First-principles data

## CrB-type HfAl [Cmcm], (112) surface
r2SCAN meta-GGA results
WF: 4.01 eV

## Y₃ScIn₄N₈ [Cm, no. 8]
PBE0 results
calculated largest energy gap near the Fermi level: 2.787 eV
calculated HOMO-LUMO energy gap ΔEHL: 2.787 eV

## BaTi₂F₁₀ [C2/c, no. 15], Hᵢ, in the growth that favours it most
r2SCAN with HSE06 band edges results
formation energy with the Fermi level at midgap: -0.66 eV

## NaAs [P2₁/c, no. 14]
HSE06 hybrid DFT results
ε∞: 8.17
real part of the refractive index: 2.86
birefringence Δn: 0.520
normal-incidence reflectivity from ε∞: 0.232
αe: 7.88 Å³ per formula unit